First-principles data

According to DFT-r2SCAN, LiAlSi2O6 (space group C2) has a net magnetic moment per formula unit of 0.00 μB. According to DFT-r2SCAN, Fe4Ta2O9 (space group C2) has a magnetic moment per formula unit of 0.00 μB. According to DFT-PBE, Li4CuAlS4 (space group P21) has a magnetic moment per formula unit of 0.00 μB. According to AM05, MnSnAl (space group P42/mmc) (remark: another spin order may be lower) has a total spin moment of 1.44 μB/formula unit. According to PBE+U, FeSnP2O8 (space group P21/m) has a magnetic moment of 0.00 μB per formula unit. According to r²SCAN+SOC, CrIr3 (space group Pm-3m) has a total magnetic moment of 1.42 μB/formula unit. At the DFT-r2SCAN level, TaNiAl (space group F-43m) shows a net magnetic moment of 0.00 μB/formula unit. At the DFT-PBEsol level, CaHfSb2 (space group R-3m) shows a magnetic moment per formula unit of 0.00 μB. At the PBE+U level, Eu9W4Pd (space group P63/mmc) (remark: another spin order may be lower) shows a total magnetic moment per formula unit of 70.36 μB. According to AM05+SOC, HfFe5S6 (space group P-31m) (remark: not the ground state) has a total spin moment per formula unit of 5.92 μB. According to r²SCAN+rVV10, Ba3SrAu2 (space group C2/m) has a total magnetic moment of 0.27 μB/formula unit. At the DFT-r2SCAN level, MgIrF6 (space group R-3) shows a net moment per formula unit of 1.00 μB. According to PBE+U, Rb2Co2As2O7 (space group Imm2) has a magnetic moment per formula unit of 0.00 μB. According to DFT-r2SCAN, LiFeS2 (space group P3m1) has a net moment per formula unit of 0.00 μB. At the DFT-PBEsol level, NaEuTl2 (space group P4/mmm) (remark: another spin order may be lower) shows a magnetic moment of 7.11 μB per formula unit. At the r²SCAN+rVV10 level, CsHf6Te2Se2 (space group P4mm) shows a magnetic moment of 0.00 μB per formula unit. At the DFT-r2SCAN level, Ti5Au (space group Cmmm) shows a total spin moment per formula unit of 0.00 μB. According to r²SCAN+rVV10, Ge3Te2Se (space group Pnma) has a magnetic moment of 0.00 μB per formula unit. At the DFT-PBE level, CrSi (space group P213) shows a net moment of 0.3 μB/formula unit. At the r²SCAN+rVV10 level, MoSe (space group R-3m) shows a magnetic moment of 0.00 μB per formula unit. According to r²SCAN+rVV10, BaTa36Re10P4 (space group P4/mmm) has a magnetic moment of 0.00 μB/formula unit. At the r²SCANh level, Mg3AlN3 (space group R3m) shows a net moment of 0.00 μB per formula unit. At the DFT-PBEsol level, Cr2Au3Cu (space group P4/mmm) (remark: not the ground state) shows a total magnetic moment of 7.37 μB/formula unit. At the DFT-r2SCAN level, LuYO2Cl2 (space group Pmmn) shows a total spin moment of 0.00 μB/formula unit. At the DFT-r2SCAN level, RaSiO3 (space group Cmc21) shows a net magnetic moment per formula unit of 0.00 μB. According to DFT-r2SCAN, NbGe (space group P213) has a net magnetic moment of 0.00 μB/formula unit. According to r²SCAN+rVV10, CsKO2 (space group P-62m) has a net magnetic moment per formula unit of 0.00 μB. At the DFT-r2SCAN level, Sr2LaFe4O8 (space group Cmmm) (remark: another spin order may be lower) shows a magnetic moment of 0.93 μB/formula unit. According to DFT-HSE06, Sc3NiIn2 (space group P4/mmm) (remark: another spin order may be lower) has a total magnetic moment of 0.62 μB per formula unit. According to DFT-r2SCAN, RbIn (space group R-3m) (remark: the magnetic order is undecided) has a net magnetic moment of 0.09 μB per formula unit. According to DFT-r2SCAN, Mg2Zn3SeS4 (space group I-4m2) has a magnetic moment of 0.00 μB per formula unit. According to r²SCAN+rVV10, DyAlO3 (space group Pnma) (remark: 4f moments left out) has a total spin moment per formula unit of 0.00 μB.